LaRh2As2 (space group I4/mmm)
functional: r²SCAN
450 nm reflectance: 46 %
550 nm reflectance: 52 %
633 nm reflectance: 51 %
650 nm reflectance: 51 %

zirconium(IV) oxide (space group P42/nmc), +2% strain along the [001] axis, no transverse cell relaxation
functional: HSE
theoretical bandgap energy: 5.77 eV
measured: unstrained ZrO2 (tetragonal, P42/nmc): band gap = 5.8 eV

Ba2GaSe (space group Cmcm), +4.5% shear strain between [100] and [001]
functional: mBEEF
N(E) within ~0.2 eV of EF: 0.574 states/eV per atom

TiV5Fe6 (space group Cmmm)
functional: r²SCAN
Ti 3d PDOS at EF (states/eV/Ti atom): 0.52
V 3d PDOS at EF (states/eV/V atom): 0.78
Fe 3d PDOS at EF (states/eV/Fe atom): 0.46

Cu2Au7 (space group P-62m)
functional: r²SCAN
D(EF) with spin-orbit interaction: 0.28 per eV per atom

Ba2BiTaO6 (space group R-3)
functional: r²SCAN
enthalpy of formation: -2.77 eV atom⁻¹

Ga4CuIr2Sr (space group R-3m), (11-20) slab, 6.3 Å thick
functional: vdW-DF-cx
work function: 3.87 eV

La4Os6O19 (space group I23)
functional: r²SCAN
real relative permittivity (n² − k²) at 633 nm: 4.9
imaginary part of the dielectric function at 633 nm: 1.8

LaKSiSe4 (space group P21)
functional: HSE
theoretical minimum direct band gap: 3.22 eV

NiWP (space group P-62m)
functional: PBEsol + SOC
intraband plasma frequency Ωp: 2.6 eV
root mean square electron velocity on the Fermi surface: 0.18 ×10⁶ m/s
density of states at the Fermi level for both spins: 0.98 per eV per atom
λep: 0.76
electron–phonon transport coupling constant λtr: 0.78
median phonon energy weighted by α_tr²F(ω)/ω: 17 meV

BiScS3 (space group P21/m)
functional: r2SCAN+rVV10
Sc quadrupolar coupling magnitude: 4.41 MHz
highest-frequency Sc NQR line: 0.858 MHz

WBr2Cl2 (space group C2/m)
functional: r2SCAN+U+rVV10 shifted to the HSE06 gap
long-wavelength refractive index: 2.25
high-frequency dielectric constant: 5.08
refractive index at 589 nm: 2.58
double refraction at long wavelengths: 0.234
refractive-index anisotropy at 589 nm: 0.572
direct absorption onset at α = 1 μm⁻¹: 2.22 eV

Y2CaTe4 (space group P2/m), free carriers (electrons)
functional: HSE06 + SOC
Seebeck coefficient at 300 K and a carrier concentration of 1e+18 cm⁻³: -419 μV/K
Seebeck coefficient at 300 K and a carrier concentration of 1e+19 cm⁻³: -230 μV/K
Seebeck coefficient at 300 K and a carrier concentration of 1e+20 cm⁻³: -95 μV/K
Seebeck coefficient at 300 K and a carrier concentration of 1e+21 cm⁻³: -32 μV/K

Pb2SrSiCl2 (space group C2/m)
functional: LDA
theoretical bandgap energy: 0.00 eV

IrPaCsO6 (space group Imma)
functional: r²SCAN
Vzz(Cs): -0.34 ×10²¹ V/m²
η of the EFG at Cs: 0.95
Cs quadrupolar coupling magnitude: 0.028 MHz
highest-frequency Cs NQR line: 0.005 MHz

CuAgF3 (space group C2/c)
functional: r2SCAN+U
minimum copper–fluorine bond distance d_min: 1.89 angstrom
minimum silver–fluorine bond distance d_min: 2.36 angstrom

C16H20CaO12P2 (space group P-1)
functional: r2SCAN+rVV10
C11: 33.1 GPa
C12: 15.7 GPa
C13: 23.7 GPa
C22: 42.0 GPa
C23: 14.9 GPa
C33: 40.2 GPa

Ga2In3Sr3 (space group Cmcm)
functional: r²SCAN
resistivity × MFP, worst axis: 67.7 ×10⁻¹⁶ Ω m²

Co2CsSe3 (space group Cmcm)
functional: r2SCAN+rVV10
density of states at the Fermi level: 0.19 per eV per atom

Sr2SnO8H8 (space group P21/c), (010) slab, terminated by H over O
functional: r²SCAN
displacement of surface hydrogen atoms away from the middle of the slab: 0.28 angstrom

H6InGaN2F6 (space group Cm), (001) plane strained biaxially by +2%
functional: LDA
remark: doubtful
hole eff. mass (directional harmonic avg.): 4.517 m0

LaPtGa2 (space group Cmmm), -1.5% biaxial strain in the (010) plane
functional: r²SCAN
a-axis length: 4.235 angstrom
b: 18.51 angstrom
lattice parameter c: 4.253 angstrom
density: 9.432 g/cc
average distance from each atom to its closest neighbor: 2.700 angstrom
minimum distance from Pt to its nearest neighbors: 2.499 angstrom

Sn3Pd2RhSc2Y (space group Amm2)
functional: r²SCAN
Vzz(Y): -1.01 ×10²¹ V/m²
η of the EFG at Y: 0.14
Vzz(Sc): 0.61 ×10²¹ V/m²
η of the EFG at Sc: 0.63
Sc quadrupolar coupling magnitude: 3.24 MHz
highest-frequency Sc NQR line: 0.666 MHz

PrPd2As2 (space group I4/mmm)
functional: r²SCAN
real relative permittivity (n² − k²) at 633 nm: 0.72
imaginary part of the dielectric function at 633 nm: 13